We ran PET-OMat-S (machine-learned potential) on Cd3Zn2Te5 (space group R3m, rhombohedral) (+1.5% uniaxial strain parallel to [11-20]) and found that its lowest ω_opt(Γ) (< 0 if imaginary) is 22.43 1/cm. We ran rigid-ion Morse (force field) on SrCaTi2SnO8 (space group Cm) and found that its lowest ω_opt(Γ) (< 0 if imaginary) is 85.16 1/cm. We ran PET-OMat-S (machine-learned potential) on HfAsP (space group P4/nmm, tetragonal) and found that its lowest ω_opt(Γ) (< 0 if imaginary) is 59.70 1/cm. We ran PBEsol on ScAgS2 (space group R-3m) and found that its lowest ω_opt(Γ) (< 0 if imaginary) is 57.84 1/cm, its average high-frequency dielectric constant is 7.552, its direction-averaged n(0) is 2.748 and its double refraction (ne − no) is 0.154. We ran vdW-DF-cx on Sc2O (space group P-3m1, trigonal) and found that its lowest ω_opt(Γ) (< 0 if imaginary) is 188.6 1/cm. We ran LDA on Cd4Se2STe (space group Pm, monoclinic) and found that its lowest ω_opt(Γ) (< 0 if imaginary) is 23.26 1/cm. We ran PBEsol on In3Al4P7 (space group R3m, rhombohedral) (using the In3Al4As7 cell parameters) and found that its lowest ω_opt(Γ) (< 0 if imaginary) is 38.15 1/cm. When Ba2NF (space group R-3m, rhombohedral) (under 6 GPa pressure) is calculated with PBEsol, the lowest ω_opt(Γ) (< 0 if imaginary) is 53.58 1/cm.